First-principles data

crystal, symmetry, theory, computed bandgap [eV]
orthorhombic BaBr₂, -, revTPSS, 4.48
Mn₂FeSn₃, Cmmm, HSE12s, 0.00